Simulation summary

When Zr10C9 (C2/c, no. 15) is calculated with r2SCAN, the Bader partial charge averaged over Zr sites is 1.86 e and the Bader partial charge averaged over C sites is -2.07 e.

We ran r2SCAN on the (Cl(S) + O(S)) complex in 2H-tungsten disulfide (remark: at or just beyond a band edge in HSE06) and found that its transition level ε(0/-) measured from the VBM is 1.22 eV.

When GdCI (C2/m, no. 12) is calculated with r2SCAN+rVV10, the V_zz at the Gd nucleus is -12.1 ×10²¹ V/m², the EFG asymmetry (Gd) is 0.34, the Gd NQCC (absolute value) is 372 MHz, the highest pure quadrupole resonance frequency of gadolinium is 189 MHz, the V_zz at the C nucleus is -5.06 ×10²¹ V/m² and the EFG asymmetry (C) is 0.18.

We ran PBEsol+DMFT on Ti2Co3Ni2Al3 (P4mm) (+3% uniaxial strain along [100]) and found that its largest long-lived d-shell local moment in the paramagnetic state is 0.379 Bohr magnetons, its max. instantaneous d moment is 1.626 Bohr magnetons and its mass enhancement m*/m is 1.415.